{"formula": "tetragonal strontium dicarbide", "xc": "hybrid DFT (HSE06)", "calculated band gap [eV]": 2.97}
{"formula": "NbVRu4Zn2", "sg": "P4/mmm", "case": "-0.5% uniaxial strain along [110]", "xc": "optPBE-vdW", "calculated band gap [eV]": 0.00}
{"formula": "Mn8Ge", "sg": "I4/mmm, tetragonal", "case": "(001)-plane biaxial strain: -1.6%", "xc": "HSEsol", "calculated band gap [eV]": 0.00}
{"formula": "Ba3ScNp2O9", "sg": "Cm, monoclinic", "xc": "hybrid DFT (HSE06)", "calculated band gap [eV]": 2.46}
{"formula": "Sr2SiO3Cl2", "sg": "I4/m, tetragonal", "xc": "hybrid DFT (HSE06)", "calculated band gap [eV]": 6.69}
{"formula": "Cs2NdTbTe4", "sg": "P-3m1", "xc": "hybrid DFT (HSE06)", "remark": "4f levels left out", "calculated band gap [eV]": 1.89}
{"formula": "NaBiTe2", "sg": "Fd-3m", "xc": "HSE06 with spin-orbit coupling", "calculated band gap [eV]": 0.91}
{"formula": "scheelite-type BaWO4", "sg": "I41/a", "xc": "r2SCANh", "calculated band gap [eV]": 6.17}